First-principles data

## MgZr₃Ir₂NiAl₂ in Amm2
PET-OMat-S (machine-learned potential) results
bulk modulus B0: 134 GPa

## ZrTaC2 in R-3m
RPA on RPBE's orbitals, for r²SCAN's lowest face results
RPA surface energy: 1.99 J m-2

## Pd₂Al in C2/m
HISS results
density of states within about 0.2 eV of the Fermi energy: 0.215 states/eV per atom

## TmPdZn in Pnma
DFT-r2SCAN results
remark: metallic, and in good metals electrons carry most of the heat
Pugh ratio (K/G): 3.81
longitudinal acoustic velocity: 3.72 km s⁻¹
transverse wave speed cT: 1.64 km s⁻¹
mean sound speed: 1.85 km s⁻¹
θ_Debye: 208 K
minimum phonon thermal conductivity: 0.55 W/(m·K)

## NaZnAs in P4/nmm
r²SCANh results
cell volume per atom: 20.1 Å³/atom

## amorphous Ge47Si13Sb9Te31
r²SCAN+rVV10 results
remark: a learned potential made the glass
material density: 5.14 g/cm3

## Sr4P2BrI in R-3m
DFT-r2SCAN results
lowest optical phonon frequency at Γ (imaginary shown as negative): 38.93 cm-1
one-third of the trace of the high-frequency dielectric tensor: 4.958
directionally averaged long-wavelength refractive index: 2.227

## Co₂Pd₂Pt₅ in P-1
DFT-r2SCAN results
ηQ(Pd): 0.38

## Pb5Sn2S5Se2 in Cm, neutral Se-on-S antisite (site 2 of 5), 42-atom cell, from the pure elements
MS2 results
remark: doubtful: it includes the strain energy of another functional's geometry
ΔEf: 0.01 eV

## Li₂CeNiO₄ in I-4m2
r²SCAN+U shifted to the HSE06 gap results
ordinary refractive index at 589 nm: 2.12
refractive index nc at 589 nm: 2.14

## Fe2Pd3Ni3 in Pmmm
HISS results
density of states within about 0.2 eV of the Fermi energy: 0.265 states/eV per atom
spin polarization near the Fermi level: -20.34 %
largest atomic spin magnetic moment: 3.533 μ_B

## Sr₂CuGe₂O₇ in P-42₁m
DFT-r2SCAN results
net magnetic moment μ: 0.00 μB per atom

## Mg₆BeSe₃Te₄ in R3m
DFT-PBEsol results
lowest optical phonon frequency at Γ (imaginary shown as negative): 19.55 cm-1
one-third of the trace of the high-frequency dielectric tensor: 5.561
directionally averaged long-wavelength refractive index: 2.358

## NiMnV₄O₁₂ in C2
DFT-HSE06 results
theoretical VBM–CBM gap: 2.72 eV

## ZrGeSb in P4/nmm
DFT-r2SCAN results
lightness (L*): 76
a*: 0.00
CIELAB b* (+ yellow, − blue): -2
CIE 1976 a,b chroma: 2

## Ga₆Sn in P4/nbm
DFT-r2SCAN results
bare plasma frequency ωpl: 6.18 eV
square root of the mean-square Fermi velocity: 9.02 ×10⁵ m/s
figure of merit ρ0λ: 12.4 ×10⁻¹⁶ Ω m²
lowest free-carrier plasma energy: 6.08 eV
highest plasma frequency ωp in any direction: 6.23 eV
product of bulk resistivity and mean free path (ρ0λ) along the optimal axis: 12.3 ×10⁻¹⁶ Ω m²

## Sr₆Nb₂O₁₁ in P1
DFT-HSE06 results
remark: without LO-TO splitting
top zone-centre optical mode: 796 cm-1

## Mg3Si4O10(OH)2 in P-1
r²SCAN+rVV10 results
remark: without LO-TO splitting
top zone-centre optical mode: 3822 cm-1

## YAgS2 in P-421m
r²SCAN shifted to the HSE06 gap results
theoretical absorption onset energy minus bandgap: 0.58 eV
direct absorption edge (α = 10 μm⁻¹): 3.31 eV
α_dir(589 nm): 0.00 per μm
photovoltaic efficiency limit of a 0.5 μm film from direct optical transitions: 5.2 %

## GeS₂ in Pc, Sn incorporated on the Ge sublattice (site 1 of 6), on 1 of 12 sublattice sites
DD-RSH-CAM results
theoretical largest spacing between adjacent energy levels near the Fermi level: 4.242 eV
theoretical energy gap between occupied and unoccupied states: 4.242 eV
experimental value: undoped GeS2 (phase not stated): band gap 3.4 eV

## CdMnS₂ in R3m
DFT-r2SCAN results
remark: not the ground state
net magnetic moment μ: 1.25 μB per atom

## Pd5CuIn2 in Pbam
DFT-r2SCAN results
Im ε_inter at ħω = 3 eV: 9.9
Im ε_inter at ħω = 5 eV: 5.3

## C7H9NOS in P21/c
r²SCAN+rVV10 results
cell volume per atom: 9.5 Å³/atom

## Mo3WO12 in Cm
DFT-HSE06 results
theoretical VBM–CBM gap: 2.98 eV

## spinel MgRh2O4 in Fd-3m
DFT-r2SCAN results
averaged Mg self-IFC: 168 N/m
averaged Rh self-IFC: 511 N/m
averaged O self-IFC: 236 N/m

## VSiO3 in C2/c
r²SCAN+U results
elastic modulus c44: 68.2 GPa
elastic modulus c55: 83.0 GPa
elastic modulus c66: 97.6 GPa
elastic modulus c15: 20.8 GPa
elastic modulus c25: 11.0 GPa
elastic modulus c35: 35.9 GPa

## ordered Ga₀.₁₂₅Al₀.₈₇₅N in Cm, antisite N on the Ga sublattice
DD-RSH-CAM results
emission bandwidth at 300 K for electron capture by a center of charge +1: 0.62 eV

## Ba₂Bi₂O₂S₃ in C2/m
r²SCAN+rVV10 results
mass-specific isochoric heat capacity at 298 K: 0.251 J g⁻¹ K⁻¹

## LaTe (100) (Fm-3m) on top of ZnO (10-10) (P6₃mc)
r²SCAN+rVV10 results
remark: this method failed a lab check: work of separation
separation work: 1.29 J m-2

## ScSe₂S in Cmcm
optB86b-vdW results
cell volume per atom: 20.1 Å³/atom

## Ta₈W in I4/mmm
DFT-r2SCAN results
Im ε_inter at ħω = 3 eV: 16
Im ε_inter at ħω = 5 eV: 14

## 2H-BaNiO₃, +2% biaxial strain parallel to (11-20), zero out-of-plane strain
DFT-PBEsol results
remark: doubtful
conduction-band effective mass: 1.34 m0